[r2SCAN] LuOF (R-3m): magnetic moment per formula unit = 0.00 μB